crystal; space group; system; method; remark; result
Mo3 S2 Se6 Ti1; P3m1; (0001) in-plane biaxial strain of -1.5%; rVV10; -; wavenumber of the lowest-lying optical phonon at the Brillouin zone centre (negative if imaginary) 15.68 cm-1
Ca1 Mg2 Se3; Immm; -; DFT (PBEsol); -; "wavenumber of the lowest-lying optical phonon at the Brillouin zone centre (negative if imaginary) 88.92 cm-1; mean clamped-ion dielectric constant 6.476; directionally averaged long-wavelength refractive index 2.545"
Cd1 F2 I2 Rb2; I4/mmm; (001) in-plane biaxial strain of -1.5%; r2SCAN meta-GGA; -; "wavenumber of the lowest-lying optical phonon at the Brillouin zone centre (negative if imaginary) 40.85 cm-1; mean clamped-ion dielectric constant 3.146; directionally averaged long-wavelength refractive index 1.774; extraordinary minus ordinary refractive index 0.138"
O5 P1 V1; P4/nmm; -; rVV10; doubtful: two programs disagree under rVV10; wavenumber of the lowest-lying optical phonon at the Brillouin zone centre (negative if imaginary) 41.23 cm-1
Al3 As1 N2; P3m1; -; PET-OMAD-S (machine-learned potential); -; wavenumber of the lowest-lying optical phonon at the Brillouin zone centre (negative if imaginary) 106.6 cm-1
Au6 In1 Mg1; P6̄m2; -; PET-OMAD-S (machine-learned potential); -; wavenumber of the lowest-lying optical phonon at the Brillouin zone centre (negative if imaginary) 53.70 cm-1
Cd5 S1 Se3 Te1; R3m; +2.4% strain applied along the [112̄0] axis; DFT (PBEsol); -; wavenumber of the lowest-lying optical phonon at the Brillouin zone centre (negative if imaginary) 21.31 cm-1
Pt4 S3 Se5; P3m1; (0001) in-plane biaxial strain of +1%; r2SCAN+D3(BJ); -; wavenumber of the lowest-lying optical phonon at the Brillouin zone centre (negative if imaginary) 24.55 cm-1